PtNiSi (P4/nmm); MACE-MPA-0 (machine-learned potential); unit cell volume (6 atoms): 77.16 Å³; volume per atom: 12.86 Å³
Mg2CdTi3Ru3Ir3 (Imm2); HSE06; unit cell volume: 352.0 Å³; number of atoms in the cell: 24